At the r2SCAN+rVV10 level, ordered Rb0.2K0.8Br (Immm, no. 71) shows a unit cell volume (20 atoms) of 720.4 Å³.
At the mBEEF level, Ir3Ga intermetallic (Cmmm, no. 65) shows a unit cell volume (8 atoms) of 109.1 Å³.
At the PBEsol level, CdZn3Se2Te2 (Cm, no. 8) shows a unit cell volume (16 atoms) of 424.3 Å³ and a volume per atom of 26.52 Å³.
According to PBEsol, Zr2As2S (P6_3/mmc, no. 194) has a unit cell volume (Z = 2) of 214.0 Å³ and a volume per atom of 21.40 Å³.
At the r²SCAN level, Ti2CuAl3 intermetallic (R-3m, no. 166) shows a unit cell volume (hexagonal axes) of 272.3 Å³, a number of formula units Z of 3 and a volume per atom of 15.13 Å³.
At the PBEsol level, Ag4Zn2Sn2SOTe6 (Cm, no. 8) shows a unit cell volume (32 atoms) of 873.2 Å³.
At the PBEsol level, KAg2SbCl6 (R3) shows a unit cell volume (hexagonal axes, 30 atoms) of 874.2 Å³.
According to PBEsol, TaMoV2C2 (tantalum molybdenum vanadium carbide) (Pm, no. 6) has a unit cell volume of 70.61 Å³, a number of formula units Z of 1 and a volume per atom of 11.77 Å³.
According to r2SCAN+U, FeTiF6 (iron titanium fluoride) (P-1, no. 2) has a unit cell volume (8 atoms) of 107.7 Å³.
At the MACE-MPA-0 (machine-learned potential) level, Ge2Sn5Si (Cmm2) shows a unit cell volume of 514.0 Å³ and a number of formula units Z of 2.
According to r²SCAN, Cu12SnVAs2S16 (I-42m, no. 121) has a unit cell volume (Z = 2) of 1169 Å³ and a volume per atom of 18.27 Å³.
At the SCAN level, fluorite-type tin dioxide shows a unit cell volume (12 atoms) of 129.2 Å³.
According to MACE-MPA-0 (machine-learned potential), MgPb3SeSTe2 (Pm, no. 6) has a unit cell volume of 270.0 Å³, a number of formula units Z of 1 and a volume per atom of 33.75 Å³.
According to r2SCAN+D3(BJ)-ATM, tetragonal sodium thioantimonate has a unit cell volume (Z = 2) of 362.3 Å³.
At the r2SCAN+rVV10 level, vanadium pentoxide (C2/m, no. 12) shows a unit cell volume of 720.2 Å³, a number of formula units Z of 8 and a volume per atom of 12.86 Å³.
According to r2SCAN+D4, monoclinic cesium dihydrogen phosphate (P2_1/m, no. 11) has a unit cell volume (Z = 2) of 227.6 Å³.